Computed values

cubic BaZrO3
functional: LDA
bulk modulus: 175 GPa

Zr3Cu4Ge4 in Immm
functional: PBEsol
bulk modulus: 147 GPa

FeCo2Ni3Pt3 in Imm2
functional: r2SCAN
bulk modulus: 223 GPa

Mg2C in Fm-3m
functional: SevenNet-l3i5 (machine-learned potential)
bulk modulus: 105 GPa
lab value: bulk modulus 87 GPa (cubic)

Dy5Lu3Ir2Al2 in F-43m
functional: r2SCAN
bulk modulus: 74 GPa

Fe4CoB3 in Fmm2
functional: r2SCAN
bulk modulus: 228 GPa

YZr2B6 in P6/mmm
functional: r2SCAN
bulk modulus: 215 GPa

VAsP in C2/m
functional: r2SCAN
bulk modulus: 146 GPa